{"formula": "AlGaS₃", "sg": "Cc", "xc": "BEEF-vdW", "volume of the conventional unit cell [Å³]": 453.5, "number of formula units Z": 4}
{"formula": "delafossite LaCuO₂", "sg": "R3̄m", "xc": "DFT-HSE06", "unit cell volume (hexagonal axes) [Å³]": 217.4, "number of formula units Z": 3}
{"formula": "BiGaCl6", "sg": "Cm", "xc": "rev-vdW-DF2", "unit-cell volume [Å³]": 477.9, "number of formula units Z": 2}
{"formula": "CuAu-ordered copper indium sulfide", "xc": "DFT-PBEsol", "unit cell volume (Z = 1) [Å³]": 83.06}
{"formula": "Au₂Al", "sg": "P6₃/mmc", "xc": "DFT-r2SCAN", "remark": "doubtful: it relaxed to a cell whose proportions differ from the given one's by over 8%", "unit cell volume [Å³]": 107.7, "number of formula units Z": 2}
{"formula": "Ca₄Ti₃O₁₀", "sg": "I4/mmm", "xc": "DFT-PBEsol", "cell volume (34 atoms) [Å³]": 399.0, "volume per atom [Å³]": 11.74}
{"formula": "chalcopyrite NaPN₂", "sg": "I4̄2d", "xc": "r2SCAN+rVV10", "unit cell volume (16 atoms) [Å³]": 170.4}
{"formula": "Ge₅C", "sg": "P3̄m1", "xc": "GFN1-xTB (tight binding)", "unit-cell volume (Z = 2) [Å³]": 246.5, "volume per atom [Å³]": 20.54}
{"formula": "CaMg₈Pd₄", "sg": "I4/mmm", "xc": "DFT-r2SCAN", "volume of the unit cell [Å³]": 498.9, "number of formula units Z": 2}
{"formula": "K2PdF3Br", "sg": "Amm2", "xc": "WC", "volume of the conventional unit cell [Å³]": 283.4, "number of atoms in the cell": 14}
{"formula": "PbZr₃O₄F₆", "sg": "Fm3̄m", "xc": "PET-OMAD-S (machine-learned potential)", "conventional cell volume [Å³]": 1294, "number of formula units Z": 8, "volume per atom [Å³]": 11.55}
{"formula": "YScS₂", "sg": "P6̄m2", "xc": "DFT-r2SCAN", "volume of the conventional unit cell (Z = 2) [Å³]": 156.6}
{"formula": "Ga₂AsSb", "sg": "P3m1", "xc": "DFT-PBEsol", "conventional cell volume [Å³]": 103.0, "number of formula units Z": 1}
{"formula": "ScZr₅P₆", "sg": "C2/m", "xc": "DFT-r2SCAN", "volume of the unit cell (Z = 2) [Å³]": 444.5}
{"formula": "rock salt lithium chloride", "xc": "DFT-PBE", "unit cell volume [Å³]": 136.4, "number of formula units Z": 4}
{"formula": "Ga₃Al₂AsN₂P₂", "sg": "Cm", "xc": "DFT-r2SCAN", "unit-cell volume [Å³]": 328.7, "number of atoms in the cell": 20, "volume per atom [Å³]": 16.43}
{"formula": "ordered ZrTe₀.₅Se₁.₅", "sg": "Pmn2₁", "xc": "rev-vdW-DF2", "unit cell volume (12 atoms) [Å³]": 327.4}
{"formula": "YZrInAl", "sg": "P4mm", "xc": "DFT-r2SCAN", "cell volume [Å³]": 91.24, "number of atoms in the cell": 4, "volume per atom [Å³]": 22.81}
{"formula": "Nb₃TiC₂", "sg": "Cm", "xc": "DFT-PBEsol", "unit cell volume (12 atoms) [Å³]": 161.8}
{"formula": "Ba3Pt3In", "sg": "C2/m", "xc": "DFT-r2SCAN", "cell volume (28 atoms) [Å³]": 810.0}
{"formula": "Rb2Ag3InTe4", "sg": "P42/mcm", "xc": "r2SCAN+rVV10", "volume of the conventional unit cell [Å³]": 625.4, "number of atoms in the cell": 20, "volume per atom [Å³]": 31.27}
{"formula": "ScTaPd₂Pb₂", "sg": "R3m", "xc": "BLYP", "unit cell volume (hexagonal axes, Z = 3) [Å³]": 417.0, "volume per atom [Å³]": 23.17}
{"formula": "Mg₁₁V₅O₁₆", "sg": "P4/mmm", "xc": "r2SCAN+U", "unit cell volume (32 atoms) [Å³]": 306.6}
{"formula": "CoAl2SO8", "sg": "Cmmm", "xc": "DFT-HSE06", "unit cell volume (Z = 2) [Å³]": 200.1}